First-principles data

| Formula | Symmetry | Theory | Remark | Result |
|---|---|---|---|---|
| CaZnSn2 | P4/mmm, No. 123 | r2SCAN meta-GGA | - | energy above the convex hull 161 meV atom⁻¹; cohesion energy 2.80 eV per atom; density of states at the Fermi level 0.39 per eV per atom; Sommerfeld constant without mass enhancement 3.64 mJ/(mol K²); density 5.97 g/cm³; energy of formation including the spin-orbit interaction -0.281 eV per atom |
| SrCu7F12 | Im-3, No. 204 | r2SCAN meta-GGA | - | energy above the convex hull 124 meV atom⁻¹; cohesion energy 3.87 eV per atom; density of states at the Fermi level 0.71 per eV per atom; Sommerfeld constant without mass enhancement 33.2 mJ/(mol K²); density 5.32 g/cm³ |
| VGa2Al8 | C2/m, No. 12 | r2SCAN meta-GGA | - | energy above the convex hull 68 meV atom⁻¹; cohesion energy 3.61 eV per atom; density of states at the Fermi level 0.36 per eV per atom; Sommerfeld constant without mass enhancement 9.5 mJ/(mol K²); density 3.90 g/cm³ |
| La12Cr5C15 | P-62m | r2SCAN meta-GGA | - | energy above the convex hull 0.0 meV atom⁻¹; cohesion energy 5.86 eV per atom; density of states at the Fermi level 0.19 per eV per atom; Sommerfeld constant without mass enhancement 14.4 mJ/(mol K²); density 6.14 g/cm³ |
| MgPt6Sb | P4/mmm | r2SCAN meta-GGA | - | energy above the convex hull 28 meV atom⁻¹; cohesion energy 5.23 eV per atom; density of states at the Fermi level 0.51 per eV per atom; Sommerfeld constant without mass enhancement 9.60 mJ/(mol K²); density 17.27 g/cm³; energy of formation including the spin-orbit interaction -0.409 eV per atom |
| Fe5RuAl6 | P2/m, No. 10 | r2SCAN meta-GGA | - | energy above the convex hull 81 meV atom⁻¹; cohesion energy 4.55 eV per atom; density of states at the Fermi level 0.36 per eV per atom; Sommerfeld constant without mass enhancement 10.1 mJ/(mol K²); density 6.02 g/cm³ |
| Sc5InAl2 | I4/mcm, No. 140 | r2SCAN meta-GGA | - | energy above the convex hull 46 meV atom⁻¹; cohesion energy 4.11 eV per atom; density of states at the Fermi level 0.71 per eV per atom; Sommerfeld constant without mass enhancement 13.36 mJ/(mol K²); density 3.64 g/cm³ |
| CaMgPt2Ge2 | P-3m1, No. 164 | r2SCAN meta-GGA | - | energy above the convex hull 0.0 meV atom⁻¹; cohesion energy 4.65 eV per atom; density of states at the Fermi level 0.37 per eV per atom; Sommerfeld constant without mass enhancement 5.16 mJ/(mol K²); density 8.82 g/cm³; energy of formation including the spin-orbit interaction -0.811 eV per atom |
| Hf2Ga | I4/mcm, No. 140 | r2SCAN meta-GGA | - | energy above the convex hull 0.0 meV atom⁻¹; cohesion energy 5.65 eV per atom; density of states at the Fermi level 0.83 per eV per atom; Sommerfeld constant without mass enhancement 5.85 mJ/(mol K²); density 12.06 g/cm³; energy of formation including the spin-orbit interaction -0.466 eV per atom |
| MgPd8Te2 | C2/m, No. 12 | r2SCAN meta-GGA | - | energy above the convex hull 25 meV atom⁻¹; cohesion energy 3.92 eV per atom; density of states at the Fermi level 0.39 per eV per atom; Sommerfeld constant without mass enhancement 10.0 mJ/(mol K²); density 10.09 g/cm³; energy of formation including the spin-orbit interaction -0.362 eV per atom |
| Ni15Zn4Sb | P4/mmm, No. 123 | r2SCAN meta-GGA | - | energy above the convex hull 23 meV atom⁻¹; cohesion energy 4.02 eV per atom; density of states at the Fermi level 0.59 per eV per atom; Sommerfeld constant without mass enhancement 27.6 mJ/(mol K²); density 9.26 g/cm³; energy of formation including the spin-orbit interaction -0.104 eV per atom |
| PrZnSn | P6_3/mmc, No. 194 | r2SCAN meta-GGA | 4f levels left out | energy above the convex hull 0.0 meV atom⁻¹; density of states at the Fermi level 0.19 per eV per atom; Sommerfeld constant without mass enhancement 1.35 mJ/(mol K²); density 7.12 g/cm³; energy of formation including the spin-orbit interaction -0.739 eV per atom |
| NbMn2Co3 | Cmmm, No. 65 | r2SCAN meta-GGA | - | energy above the convex hull 20 meV atom⁻¹; cohesion energy 4.71 eV per atom; density of states at the Fermi level 0.36 per eV per atom; Sommerfeld constant without mass enhancement 5.10 mJ/(mol K²); density 8.22 g/cm³ |
| FeRhPd2 | P4mm, No. 99 | r2SCAN meta-GGA | - | energy above the convex hull 58 meV atom⁻¹; cohesion energy 4.67 eV per atom; density of states at the Fermi level 0.60 per eV per atom; Sommerfeld constant without mass enhancement 5.68 mJ/(mol K²); density 10.82 g/cm³ |
| HfFeIr4Zn2 | P4/mmm, No. 123 | r2SCAN meta-GGA | - | energy above the convex hull 22 meV atom⁻¹; cohesion energy 5.84 eV per atom; density of states at the Fermi level 0.19 per eV per atom; Sommerfeld constant without mass enhancement 3.52 mJ/(mol K²); density 16.33 g/cm³; energy of formation including the spin-orbit interaction -0.512 eV per atom |
| Ti4ZnAlC2 | P-6m2, No. 187 | r2SCAN meta-GGA | - | energy above the convex hull 33 meV atom⁻¹; cohesion energy 5.58 eV per atom; density of states at the Fermi level 0.50 per eV per atom; Sommerfeld constant without mass enhancement 9.36 mJ/(mol K²); density 4.64 g/cm³ |
| MnAu4Bi | P4/mmm, No. 123 | r2SCAN meta-GGA | - | energy above the convex hull 83 meV atom⁻¹; cohesion energy 3.28 eV per atom; density of states at the Fermi level 0.31 per eV per atom; Sommerfeld constant without mass enhancement 4.32 mJ/(mol K²); density 15.11 g/cm³; energy of formation including the spin-orbit interaction -0.064 eV per atom |
| DyNi4As2 | P4_2/mnm, No. 136 | r2SCAN meta-GGA | - | energy above the convex hull 5 meV atom⁻¹; density of states at the Fermi level 0.72 per eV per atom; Sommerfeld constant without mass enhancement 11.83 mJ/(mol K²); density 9.40 g/cm³ |
| TiTaSe4 | P2/m, No. 10 | r2SCAN+rVV10 | - | energy above the convex hull 3 meV atom⁻¹; cohesion energy 5.13 eV per atom; density of states at the Fermi level 0.38 per eV per atom; Sommerfeld constant without mass enhancement 5.40 mJ/(mol K²); density 6.81 g/cm³; energy of formation including the spin-orbit interaction -1.118 eV per atom |
| Sr4AlSn8 | Pmm2, No. 25 | r2SCAN meta-GGA | - | energy above the convex hull 123 meV atom⁻¹; cohesion energy 3.27 eV per atom; density of states at the Fermi level 0.47 per eV per atom; Sommerfeld constant without mass enhancement 14.6 mJ/(mol K²); density 5.37 g/cm³; energy of formation including the spin-orbit interaction -0.437 eV per atom |
| ScRhIrSn | I-4m2, No. 119 | r2SCAN meta-GGA | - | energy above the convex hull 0.0 meV atom⁻¹; cohesion energy 5.82 eV per atom; density of states at the Fermi level 0.23 per eV per atom; Sommerfeld constant without mass enhancement 2.16 mJ/(mol K²); density 11.56 g/cm³; energy of formation including the spin-orbit interaction -0.838 eV per atom |
| MnCoAlSi | Pmmm | r2SCAN meta-GGA | - | energy above the convex hull 105 meV atom⁻¹; cohesion energy 4.40 eV per atom; density of states at the Fermi level 0.34 per eV per atom; Sommerfeld constant without mass enhancement 3.20 mJ/(mol K²); density 6.31 g/cm³ |
| AgSbSeS | P4/mmm, No. 123 | r2SCAN meta-GGA | - | energy above the convex hull 116 meV atom⁻¹; cohesion energy 2.86 eV per atom; density of states at the Fermi level 0.23 per eV per atom; Sommerfeld constant without mass enhancement 2.12 mJ/(mol K²); density 6.38 g/cm³; energy of formation including the spin-orbit interaction -0.133 eV per atom |
| La4ScIn5 | P4/mmm, No. 123 | r2SCAN meta-GGA | - | energy above the convex hull 26 meV atom⁻¹; cohesion energy 3.79 eV per atom; density of states at the Fermi level 0.50 per eV per atom; Sommerfeld constant without mass enhancement 11.7 mJ/(mol K²); density 6.69 g/cm³ |